Calculated properties

Calculations on a neutral N interstitial in TiNbMo2Al12 (space group I4/mmm) (32-atom cell, from the pure elements) with DFT (PBEsol) yield a formation energy of -0.01 eV.
Calculations on Ag1 Br5 Ge1 K2 (space group Cmc21) with r²SCAN+rVV10 yield a hole mass (along a) of 1.3 m_e and a hole mass (along c) of 1.4 m_e.
Calculations on Mo1 Nb1 O6 V1 (space group C2/c) with r²SCAN+U shifted to the HSE06 gap yield a calculated onset above band gap of 0.38 eV, an onset of direct absorption at 10 per μm of 1.55 eV, a direct absorption at 589 nm of 19 per μm and an efficiency of an ideal solar cell 0.5 μm thick by direct absorption of 19.9 %.
Calculations on the F–O complex (F_{i}–O_{N}) in gallium nitride with HSE06 hybrid DFT (remark: O_N–F_i(+2) can rearrange into a lower defect; F_i can rearrange into a lower defect) yield a binding energy (positive if they attract) (O_N(+1) + F_i(+1) → O_N–F_i(+2)) of -0.25 eV.
With r2SCAN meta-GGA, we obtain for the (201) surface of Ho2Pd2In (space group P4/mbm) (ending in Pd over Ho) an outer atoms move out from slab middle (Pd) of -0.19 Å.
With r2SCAN meta-GGA, we obtain for a (021)-oriented titanium(IV) nitride surface (space group Cmmm) a surface energy of 1.10 J/m².
With r2SCAN meta-GGA, we obtain for LiZnAsO4 (space group I-4) a formation energy of -1.73 eV per atom.
With HSE06 hybrid DFT, we obtain for Ga3 H2 O7 Sc2 (space group P2/m) a formation energy of -2.25 eV per atom.